First-principles data

| Compound | Symmetry | Case | Functional | Result | measured |
|---|---|---|---|---|---|
| C₇H₈N₂OS | P2₁/c | - | r2SCAN+rVV10 | energy above hull 225 meV/atom; cohesive energy 4.76 eV/atom; density 1.50 g/cm³ | - |
| RbKCrO4 | P21/m | - | r2SCAN | mean Bader charge (Rb) 0.90 e; mean Bader charge (K) 0.86 e; mean Bader charge (Cr) 2.15 e; mean Bader charge (O) -0.98 e | - |
| CdMg2Zn2Se5 | R3m | - | SevenNet-l3i5 (machine-learned potential) | lowest optical phonon at the zone centre (negative if imaginary) 27.34 cm⁻¹ | - |
| Ba₂InAl₇ | P4̄m2 | - | r2SCAN | states at the Fermi level per eV per atom of its element (Ba 5d) 0.19; states at the Fermi level per eV per atom of its element (In 5s) 0.068; states at the Fermi level per eV per atom of its element (In 5p) 0.14; states at the Fermi level per eV per atom of its element (Al 3p) 0.18 | - |
| hexagonal close-packed titanium | - | (202̄3) facet | r2SCAN | surface energy 2.15 J/m² | Ti (P63/mmc): mean surface energy = 1.7 J/m² |
| TiMo₇ | Cmmm | -2% isotropic strain within the (100) plane | SevenNet-l3i5 (machine-learned potential) | energy relative to the unstrained cell 11.25 meV/atom; mean in-plane stress, positive in tension -5.608 GPa | - |
| HfNi2Cu | Pmmn | - | r2SCAN | states at the Fermi level per eV per atom of its element (Hf 5d) 0.60; states at the Fermi level per eV per atom of its element (Ni 3d) 0.35; states at the Fermi level per eV per atom of its element (Cu 3d) 0.12 | - |
| orthorhombic CaGe₂O₅ | - | (201) facet, top layer O, then CaGe₂O₂ | r2SCAN | outer atoms move out from slab middle (O) 0.18 Å | - |